First-principles data

Q: What does PBE+D3(BJ) give for MoTaAs₂Cl₂ (P6̄m2, #187)?
A: The volume of the conventional unit cell is 110.8 Å³ and the number of formula units Z is 1.

Task: estimate the PET-OMat-S+D3(BJ) (machine-learned potential) result for Hf4Pt4TlInSb2 (I-4).
Answer: volume of the conventional unit cell 506.6 Å³, number of atoms in the cell 24 and volume per atom 21.11 Å³

Task: estimate the r2SCAN result for Re₂O₇ (P2₁2₁2₁, #19).
Answer: volume of the conventional unit cell 1058 Å³ and number of formula units Z 8

Task: estimate the PET-OMat-S (machine-learned potential) result for MnRbTe₂ (I4̄m2, #119).
Answer: volume of the conventional unit cell (8 atoms) 282.3 Å³ and volume per atom 35.28 Å³